Calculated properties

formula & symmetry & functional & formation energy [eV atom⁻¹] \\
\hline
zirconium tungsten oxide Zr$_{2}$WO$_{7}$ & #2 & PBE & -2.87 \\